{"formula": "Ca2Rh3Al9", "sg": "Cmcm", "xc": "r²SCAN", "mean net atomic charge of Ca from Bader analysis [e]": 1.29, "mean net atomic charge of Rh from Bader analysis [e]": -4.10, "mean net atomic charge of Al from Bader analysis [e]": 1.08}
{"formula": "Tl3NiCl6", "sg": "P21/c", "xc": "r2SCAN+U+rVV10", "nearest-neighbour bond length d(Ni–Cl) [Å]": 2.39, "nearest-neighbour bond length d(Tl–Cl) [Å]": 2.77}
{"formula": "FeGe–InGaAs2(001) interface", "xc": "r2SCAN with HSE06 band edges", "remark": "this method failed a lab check: a barrier's change between two contacts on one III–V crystal; this method failed a lab check: a barrier's change between two nitrides or other such compounds on Si or Ge", "n-type barrier height [eV]": 0.14, "p-type barrier height [eV]": 0.38}
{"formula": "Au3La on amorphous SiO2", "xc": "r²SCAN", "remark": "a learned potential made the glass", "effective metal work function [eV]": 3.53, "vacuum WF of the gate electrode with the dielectric removed [eV]": 3.06, "unrelaxed work of separation [J/m2]": 1.09}
{"formula": "B2NP", "sg": "Pmc21, no. 26", "xc": "GFN1-xTB (tight binding)", "electron effective mass [m_e]": 2.10}
{"formula": "D022 NbPd3", "sg": "I4/mmm", "case": "-1.5% biaxial strain in the (110) plane", "xc": "HSE06", "softest optical mode frequency at q = 0 (negative if unstable) [1/cm]": 142.2}
{"formula": "Sc4GeTe4", "sg": "C2/m, no. 12", "case": "at T = 300 K", "xc": "r2SCAN+rVV10", "third-order force as a percentage of the second-order force for classical thermal displacements": 18, "4ph percentage of the scattering rate of heat-carrying modes": 5, "percentage contribution of tunneling to thermal conductivity": 2}
{"formula": "intermetallic Hf3Ir2Zn", "sg": "Cmmm, no. 65", "xc": "r²SCAN", "electronic density of states at the Fermi level N(EF) [per eV per atom]": 0.62}
{"formula": "CaAl2O4 (monocalcium aluminate)", "sg": "P21/c, no. 14", "case": "Be_i center", "xc": "r²SCAN", "single-atom beryllium binding energy in the host [eV]": -3.25, "ΔV_rel(Be_i) [Å^3]": 1.8, "total magnetic moment of the cell with one extra Be atom relative to the pristine cell [Bohr magnetons]": 0.00}
{"formula": "Ba2MgZn3Ge4 (barium magnesium zinc germanide)", "sg": "P-4m2, no. 115", "xc": "r²SCAN", "stiffness matrix element C11 [GPa]": 98.6, "stiffness matrix element C12 [GPa]": 39.5, "stiffness matrix element C13 [GPa]": 35.6, "stiffness matrix element C33 [GPa]": 100, "stiffness matrix element C44 [GPa]": 50.5, "stiffness matrix element C66 [GPa]": 39.9}
{"formula": "intermetallic RuPt3", "sg": "Pm-3m, no. 221", "xc": "PBEsol", "density of electronic states g(E) within roughly 0.4 eV on either side of the Fermi level [states/eV per atom]": 1.419, "VRH shear modulus G [GPa]": 121.6, "modulus of elasticity (Hill average) [GPa]": 321.7, "highest Γ-point phonon frequency of the simulation cell [1/cm]": 200.8, "enthalpy of mixing ΔH_mix with respect to pure Fm-3m platinum and Fm-3m ruthenium [meV per atom]": 34.55, "ν (Hill average)": 0.323}
{"formula": "intermetallic SrAu5", "sg": "P6/mmm, no. 191", "case": "(0001) facet, top layer SrAu2, then 3 Au", "xc": "r²SCAN", "electron work function [eV]": 4.1}